First-principles data

crystal, space group, method, theoretical energy band gap [eV]
triclinic CaGa2(SeO3)4, P-1, r2SCAN, 4.68
tetragonal HfZr4C5, I4/mmm, HSE06, 0.00